Calculated properties

orthorhombic CaPdSn2 in Cmcm by r2SCAN meta-GGA → solar absorptivity of a planar surface 44 %, plasmonic FOM (−Re ε/Im ε) at 633 nm 0.00, reflectance R at λ = 633 nm 50 %, luminous transmittance in daylight (10 nm film) 26 %, difference in reflectivity between polarization directions at a wavelength of 633 nm 16 points, CIELAB a* − b* 0.00
Y2SnSe in R-3m by r2SCAN meta-GGA → solar absorptivity of a planar surface 59 %, plasmonic FOM (−Re ε/Im ε) at 633 nm 0.00, reflectance R at λ = 633 nm 40 %, luminous transmittance in daylight (10 nm film) 37 %, difference in reflectivity between polarization directions at a wavelength of 633 nm 8 points, average interband ε2 from 800 to 2500 nm 13.8
hexagonal NbC in P63/mmc by r2SCAN meta-GGA → solar absorptivity of a planar surface 41 %, plasmonic FOM (−Re ε/Im ε) at 633 nm 0.15, reflectance R at λ = 633 nm 55 %, difference in reflectivity between polarization directions at a wavelength of 633 nm 9 points, ωp,mid/ωp,max (principal values) 0.85
Ru2RhPt4H in I4/mmm by r2SCAN meta-GGA → solar absorptivity of a planar surface 20 %, plasmonic FOM (−Re ε/Im ε) at 633 nm 0.95, reflectance R at λ = 633 nm 77 %, luminous transmittance in daylight (10 nm film) 14 %, difference in reflectivity between polarization directions at a wavelength of 633 nm 1 points, average interband ε2 from 800 to 2500 nm 89.6